{"formula": "Ca1 O9 Sr2 Ti3", "sg": "Cmmm, No. 65", "xc": "LDA", "unit cell volume [Å³]": 340.9, "number of atoms in the cell": 30}
{"formula": "Ge4 S3 Se2 Sn1", "sg": "Imm2, No. 44", "xc": "r2SCAN", "remark": "doubtful: it relaxed to a cell whose proportions differ from the given one's by over 8%", "unit cell volume [Å³]": 459.5, "number of formula units Z": 2, "volume per atom [Å³]": 22.98}
{"formula": "As1 Cl6 Cs2 Na1", "sg": "Fm3̄m, No. 225", "xc": "WC", "unit cell volume (40 atoms) [Å³]": 1122}
{"formula": "Au2 Bi1 Cd1", "sg": "P6̄m2, No. 187", "xc": "r2SCAN", "unit cell volume [Å³]": 94.36, "number of atoms in the cell": 4}